Compound	Space group	Theory	Remark	Total spin moment per formula unit [μB]
AlB$_{2}$FeO$_{6}$	R-3, #148	DFT-LDA	not the ground state	5.0
Ca$_{5}$Ni$_{4}$O$_{24}$V$_{6}$	I4$_{1}$22, #98	HSE	the magnetic order is undecided	0.00
Ba2FeNbO6	P4/mmm	GGA-PBEsol	not the ground state	3.82
CSi	P4$_{2}$/mnm, #136	GGA-PBE	-	0.00
Rb2OsCl6	I4/mmm	r2SCAN+rVV10	-	0.00
ThPSe	P4/nmm	r2SCAN+rVV10	-	0.00
B$_{4}$Mn$_{2}$Sc	Immm, #71	r²SCAN	-	0.00
C$_{3}$SnV$_{4}$	P6$_{3}$/mmc, #194	GGA-PBE	-	0.00
TiVO4	C2221	HSE	-	1.00
Co$_{2}$Fe	C2/c, #15	PBEsol+SOC	another spin order may be lower	5.56
Mg$_{6}$N$_{2}$PSb	P4/mmm, #123	r²SCAN	-	0.00
trirutile CoO$_{6}$Sb$_{2}$	-	r²SCAN	-	0.00
MnNbO$_{3}$	P-1, #2	r2SCAN+U	-	0.00
Al$_{3}$CN$_{3}$Si	P3m1, #156	r²SCAN	-	0.00
O$_{12}$ReU$_{3}$	Im-3m, #229	TM	another spin order may be lower	0.93
AlSbTe	Pnma, #62	rev-vdW-DF2	-	0.00